Simulation summary

orthorhombic SrNiGe (space group Pnma), (100)-oriented surface, Ge termination above Sr | r2SCAN | outer atoms move out from slab middle (Ge): -0.17 Å
trigonal AlGaN2 (space group P3m1), 4/4 superlattice | DD-RSH-CAM | calculated band gap: 4.54 eV
monoclinic Fe5Si (space group C2/m) | r2SCAN | magnetisation: 2.09 T | spin polarisation at Fermi level: -20 %
BaMnRuAs2 (space group I-4m2) | r2SCAN | interband ε2 (3 eV): 9.5 | interband ε2 (5 eV): 7.6